Computed values

Au2Ni7 [#162] was studied in DFT-r2SCAN, where its reflectance (λ = 450 nm) equals 62 %, its reflectance (λ = 550 nm) equals 68 %, its reflectance (λ = 633 nm) equals 71 % and its reflectance (λ = 650 nm) equals 72 %.
Within DFT-r2SCAN, Ag4Ba3Zn2 [#12] is found to have a stiffness coefficient c44 of 12.0 GPa, a stiffness coefficient c55 of 12.4 GPa, a stiffness coefficient c66 of 12.2 GPa, a stiffness coefficient c15 of -5.1 GPa, a stiffness coefficient c25 of -6.5 GPa and a stiffness coefficient c35 of -5.2 GPa.
Within DFT-r2SCAN, CuLaMg [#12] is found to have an abs. cross section per particle volume (small sphere in water, 400–700 nm) of 24 μm²/μm³ and an abs. cross section per particle volume (small sphere in water, 700–1350 nm) of 5.7 μm²/μm³.
Within DFT-r2SCAN, Bi2ClO4Y [#123] (at 300 K) is found to have an upper cut-off frequency enclosing 50% of the integrated spectral thermal conductivity κ(ω) of 65 1/cm and an upper cut-off frequency enclosing 90% of the integrated spectral thermal conductivity κ(ω) of 297 1/cm.
Within DFT-r2SCAN, Au2MnZn3 [#65] is found to have an electric field gradient Vzz at Mn of 1.58 ×10²¹ V/m², an EFG asymmetry (Mn) of 0.63, a modulus of the manganese nuclear quadrupole coupling e²Qq/h of 12.6 MHz and a highest NQR transition frequency for Mn of 3.55 MHz.
Within r²SCAN+rVV10, a BaZrO3 (100)/NaBr (100) stack is found to have a W_sep of 0.953 J m-2, a shortest nearest-neighbor distance across the interface of 2.78 Å and an interfacial dipole of -1.37 eV.
Cs5USe5 [C2/m] was studied in r²SCAN+rVV10 shifted to the HSE06 gap, where its static refractive index n(0) equals 2.24, its ε_inf equals 5.01, its 589 nm refractive index equals 2.58, its optical anisotropy Δn in the long-wavelength limit equals 0.102, its birefringence (λ = 589 nm) equals 0.412 and its direct optical absorption onset E_onset at 1 μm⁻¹ equals 1.83 eV.
C18H12N2NiS2 [#14] was studied in r²SCAN+rVV10, where its site-resolved magnetic moment (N) equals 0.03 μB, its site-resolved magnetic moment (Ni) equals 1.43 μB and its site-resolved magnetic moment (S) equals 0.07 μB.
GaIrSc2 [#123] was studied in DFT-r2SCAN, where its distance between the nearest scandium and iridium atoms equals 2.80 Å and its distance between the nearest scandium and gallium atoms equals 2.88 Å.
Within DFT-r2SCAN, TiIn [P4/mmm] is found to have a net magnetization of 0.00 μ_B/atom.
Within DFT-r2SCAN, Ga2La3Mg [#123] is found to have a volume of 28.4 Å^3/atom.
Sc6SbAs3P2 [C2/m] was studied in DFT-r2SCAN, where its formation enthalpy equals -1.51 eV atom⁻¹.